Computed values

tetragonal Ni4Cu3 (space group I4/mmm) was studied in HISS (remark: other calculations of this phase find no net moment), where its net magnetic moment per formula unit equals 2.98 μB.
RbRu2O6 (space group Fd-3m) was studied in r²SCAN, where its net magnetic moment per formula unit equals 0.00 μB.
Within r²SCAN, tetragonal TiCo3 (space group I4/mmm) (remark: doubtful) is found to have a net magnetic moment per formula unit of 3.69 μB.
Within r²SCAN, monoclinic Dy2CrO6 (space group C2/c) (remark: 4f moments left out) is found to have a net magnetic moment per formula unit of 0.00 μB.